Computed values

We ran r2SCAN on monoclinic Mg-Pt-Sn compound Mg3PtSn [C2/m] and found that its cell volume per atom is 21 Å³ per atom.